DFT results

Ge1 Mn16 Pb1 [C2/m] was studied in r2SCAN, where its volume of the conventional unit cell equals 408.7 Å³ and its number of formula units Z equals 2.
Within r2SCAN, N16 Sc3 W8 [R-3m] is found to have a unit cell volume (hexagonal axes) of 823.8 Å³ and a number of atoms in the cell of 81.
CoPtPdNi [P4mm] was studied in PET-OMat-S (machine-learned potential), where its unit-cell volume equals 53.19 Å³ and its number of formula units Z equals 1.
Hf1 Mg4 N8 Si2 Sn1 [P1] was studied in PET-OMAD-S (machine-learned potential), where its unit-cell volume equals 194.0 Å³ and its number of atoms in the cell equals 16.
Within r2SCAN, Au1 Ba1 P1 [P-6m2] is found to have a volume of the conventional unit cell of 231.6 Å³ and a number of formula units Z of 3.
Ge4 Ni4 Sc3 [Immm] was studied in r2SCAN, where its unit cell volume (Z = 2) equals 328.7 Å³.
Ge1 Ru4 Si1 [Pmc2_1] was studied in HSEsol, where its cell volume equals 154.9 Å³, its number of formula units Z equals 2 and its volume per atom equals 12.91 Å³.
Al3 Y4 Zn1 [P4/mmm] was studied in r2SCAN, where its unit cell volume (Z = 1) equals 185.7 Å³.
Within PBE, F7 Rb3 Ti1 [P4/mbm] is found to have a cell volume V (Z = 2) of 416.2 Å³.
Within PBE, Fe6 Si6 Ti1 [P6/mmm] is found to have a cell volume (Z = 1) of 157.8 Å³.
La3 Pt8 Sb1 [R3m] was studied in r2SCAN, where its volume of the conventional unit cell (hexagonal axes, Z = 3) equals 726.1 Å³ and its volume per atom equals 20.17 Å³.
Within MACE-MPA-0 (machine-learned potential), NiCuTe [F-43m] is found to have a unit cell volume of 200.6 Å³ and a number of atoms in the cell of 12.